Calculated properties

Ba2N8Si5 [Pmn21] by DFT-r2SCAN => bulk elastic modulus 174 GPa
NaInSeTe [I212121] by DFT-PBEsol => bulk elastic modulus 20 GPa
YAg2ScSe4 (yttrium silver scandium selenide) [P2/m] by DFT-r2SCAN => bulk elastic modulus 64 GPa
CdAg2SnS4 (cadmium silver tin sulfide) [I-4] by PET-OMat-S (machine-learned potential) => bulk elastic modulus 50 GPa